PBEsol predicts that RbNaCdS2 [I-4m2] has a lowest optical phonon at the zone centre (negative if imaginary) of 38.01 cm⁻¹, a mean electronic relative permittivity of 4.683 and a long-wavelength refractive index (mean over directions) of 2.164.
PET-OMat-S (machine-learned potential) predicts that TaRhZn2 [P4mm] has a lowest optical phonon at the zone centre (negative if imaginary) of 115.7 cm⁻¹.
PBEsol gives Y2ScPt6Pd3 [C2/m] (-0.75% isotropic strain within the (010) plane) a lowest optical phonon at the zone centre (negative if imaginary) of 80.40 cm⁻¹.
PBEsol predicts that ordered Hf0.5Zr0.5O2 [Cmmm] has a lowest optical phonon at the zone centre (negative if imaginary) of 109.9 cm⁻¹, a mean lattice thermal conductivity at 300 K of 18.86 W/(m K) and a mean lattice thermal conductivity at 300 K with a single isotope of each element of 19.03 W/(m K).
rVV10 predicts that Sc2STeSe [P2/m] has a lowest optical phonon at the zone centre (negative if imaginary) of 56.30 cm⁻¹.
r²SCAN predicts that Sc2MnCo2Sn [P-3m1] has a lowest optical phonon at the zone centre (negative if imaginary) of 94.62 cm⁻¹.
HSE06 gives CaZnO2 [P4/mmm] a lowest optical phonon at the zone centre (negative if imaginary) of -244.0 cm⁻¹.
HSE06 gives Pd5ZnSe [P4/mmm] a lowest optical phonon at the zone centre (negative if imaginary) of 80.43 cm⁻¹.
PET-OMat-S (machine-learned potential) gives Sr2MnPbTe4 [P2/m] (on the lattice of Sr2CaPbTe4) a lowest optical phonon at the zone centre (negative if imaginary) of -40.91 cm⁻¹.
HISS predicts that CdRh2Sn [Fm-3m] has a lowest optical phonon at the zone centre (negative if imaginary) of 146.3 cm⁻¹.
HSE06 gives W5Ag [Cmmm] (+2% isotropic strain within the (001) plane) a lowest optical phonon at the zone centre (negative if imaginary) of -78.76 cm⁻¹.
PBEsol gives AlB2P2As [Imm2] (-0.5% biaxial strain in the (100) plane) a lowest optical phonon at the zone centre (negative if imaginary) of 97.76 cm⁻¹, a mean lattice thermal conductivity at 300 K of 67.02 W/(m K) and a mean lattice thermal conductivity at 300 K with a single isotope of each element of 68.28 W/(m K).
HSE06 gives In3Ga4P6As [R3m] ((0001) biaxial strain, ε∥ = +3%, ε⊥ = 0) a lowest optical phonon at the zone centre (negative if imaginary) of 37.35 cm⁻¹.
r²SCAN gives Hf2Mo3Pt [R-3m] a lowest optical phonon at the zone centre (negative if imaginary) of 83.05 cm⁻¹.
r²SCAN gives MgPb2Br5Cl [Cm] a lowest optical phonon at the zone centre (negative if imaginary) of 32.77 cm⁻¹, a mean electronic relative permittivity of 4.037 and a long-wavelength refractive index (mean over directions) of 2.009.
PBEsol gives Ti3Mo3Ge2Si [P-62m] (+1% uniaxial strain along [0001]) a lowest optical phonon at the zone centre (negative if imaginary) of 125.7 cm⁻¹.
MACE-MPA-0+D3(BJ) (machine-learned potential) gives AsS2 [C2/m] a lowest optical phonon at the zone centre (negative if imaginary) of -75.49 cm⁻¹.
PBEsol gives YSc2S3 [P-3m1] a lowest optical phonon at the zone centre (negative if imaginary) of 135.9 cm⁻¹.
PBEsol predicts that Li6NCl3 [P-3m1] has a lowest optical phonon at the zone centre (negative if imaginary) of 86.27 cm⁻¹, a mean electronic relative permittivity of 3.562, a mean lattice thermal conductivity at 300 K of 2.169 W/(m K), a lattice thermal conductivity across the c axis at 300 K of 2.427 W/(m K), a lattice thermal conductivity along the c axis at 300 K of 1.652 W/(m K) and a mean lattice thermal conductivity at 300 K with a single isotope of each element of 2.189 W/(m K).
HSE06+D3 gives ordered AlTeBr0.5I0.5 [Cm] a lowest optical phonon at the zone centre (negative if imaginary) of 29.18 cm⁻¹.
r²SCAN predicts that Ti2SnN [R-3m] has a lowest optical phonon at the zone centre (negative if imaginary) of 100.6 cm⁻¹.
PBEsol gives NbRh3Ga2 [P4/mmm] (in the VRh3Ga2 lattice) a lowest optical phonon at the zone centre (negative if imaginary) of 109.2 cm⁻¹.
PBEsol predicts that Al4PAs3 [P-4m2] has a lowest optical phonon at the zone centre (negative if imaginary) of 81.21 cm⁻¹, a mean electronic relative permittivity of 9.187, a mean lattice thermal conductivity at 300 K of 44.29 W/(m K), a lattice thermal conductivity across the c axis at 300 K of 47.22 W/(m K), a lattice thermal conductivity along the c axis at 300 K of 38.43 W/(m K) and a mean lattice thermal conductivity at 300 K with a single isotope of each element of 44.29 W/(m K).
PBEsol predicts that ordered Sc0.4Ga0.4Al0.2N [R3m] has a lowest optical phonon at the zone centre (negative if imaginary) of 95.60 cm⁻¹, a mean electronic relative permittivity of 8.364, a long-wavelength refractive index (mean over directions) of 2.892 and a birefringence (extraordinary less ordinary index) of -0.053.
PET-OMat-S (machine-learned potential) gives Co2N [Pnnm] (+1.8% shear deformation between [010] and [100]) a lowest optical phonon at the zone centre (negative if imaginary) of 110.5 cm⁻¹.
r²SCAN gives CsRb2InI6 [R3] a lowest optical phonon at the zone centre (negative if imaginary) of 25.12 cm⁻¹, a mean electronic relative permittivity of 3.052 and a long-wavelength refractive index (mean over directions) of 1.747.
r²SCAN predicts that AgTlI2 [I4/mcm] (under 2 GPa pressure) has a lowest optical phonon at the zone centre (negative if imaginary) of 25.40 cm⁻¹.
PBEsol predicts that HfTiGe4 [Amm2] (-1.2% biaxial strain in the (001) plane) has a lowest optical phonon at the zone centre (negative if imaginary) of 95.14 cm⁻¹.
r²SCAN gives rock-salt ZrN (+6.75% shear deformation between [001] and [110]) a lowest optical phonon at the zone centre (negative if imaginary) of 477.0 cm⁻¹.
r²SCAN gives HfMoSi2C4 [P3m1] (+2% biaxial strain in the (0001) plane) a lowest optical phonon at the zone centre (negative if imaginary) of 52.40 cm⁻¹.
HSE06 gives Ta2VCo2Ru [C2/m] a lowest optical phonon at the zone centre (negative if imaginary) of 83.09 cm⁻¹.
r²SCAN predicts that ordered Sn0.75Ge0.25O2 [Pmmm] has a lowest optical phonon at the zone centre (negative if imaginary) of 89.92 cm⁻¹, a mean lattice thermal conductivity at 300 K of 20.82 W/(m K) and a mean lattice thermal conductivity at 300 K with a single isotope of each element of 21.49 W/(m K).